Simulation summary

| Formula | Symmetry | Method | Remark | Result |
|---|---|---|---|---|
| trigonal Ni$_2$AuSn$_2$ | P3m1 | MACE-MPA-0 (machine-learned potential) | - | unit-cell volume (5 atoms) 87.00 Å³; volume per atom 17.40 Å³ |
| Zr4Sb2AsP | P-3m1 | DFT (PBEsol) | - | cell volume V 169.1 Å³; number of atoms in the cell 8 |
| triclinic K$_2$PdH$_4$F$_8$ | P-1 | r2SCAN+rVV10 | - | volume of the conventional unit cell (Z = 1) 199.9 Å³ |
| Cu3FeO6 | Ibca | r2SCAN+U | - | unit cell volume 802.4 Å³; number of atoms in the cell 80 |
| ZrAuGa | P63mc | r2SCAN meta-GGA | - | cell volume 111.5 Å³; number of atoms in the cell 6 |
| dhcp La | - | revTPSS | - | cell volume (4 atoms) 141.5 Å³ |
| trigonal Pd$_3$AuInSn | P3m1 | MACE-MPA-0 (machine-learned potential) | - | unit-cell volume 105.9 Å³; number of formula units Z 1 |
| tetragonal AgZn$_2$AlS$_4$ | I-42m | HSE06 hybrid DFT | - | unit cell volume 330.4 Å³; number of formula units Z 2; volume per atom 20.65 Å³ |
| tetragonal ZrSn$_2$O$_6$ | P4$_2$/mnm | r2SCAN+rVV10 | - | conventional cell volume 221.4 Å³; number of atoms in the cell 18 |
| trigonal MnNiTe$_2$O$_8$ | P-3m1 | HSE06 hybrid DFT | doubtful: the run may have ended in a false, metastable or unconverged electronic or spin state | volume of the unit cell (12 atoms) 158.1 Å³ |
| tetragonal Hf$_2$SbAsBi$_2$ | P4mm | HSE06 hybrid DFT | - | conventional cell volume 148.8 Å³; number of atoms in the cell 6; volume per atom 24.80 Å³ |
| tetragonal TaMn$_3$Rh$_4$ | P4/mmm | r2SCAN meta-GGA | - | unit cell volume 116.6 Å³; number of atoms in the cell 8; volume per atom 14.57 Å³ |
| NiFe | R-3m | DFT (PBE) | - | unit cell volume (hexagonal axes) 67.94 Å³; number of atoms in the cell 6 |
| HgCd3S4 | R3m | PET-OMat-S (machine-learned potential) | - | volume of the conventional unit cell (hexagonal axes) 632.3 Å³; number of formula units Z 3 |
| tetragonal Co$_2$Pt$_3$Cu | P4/mmm | SevenNet-0 (machine-learned potential) | - | unit cell volume 82.32 Å³; number of formula units Z 1 |
| monoclinic Sc$_3$BiS$_6$ | P2$_1$/m | HSE06 hybrid DFT | - | unit cell volume (Z = 2) 417.2 Å³; volume per atom 20.86 Å³ |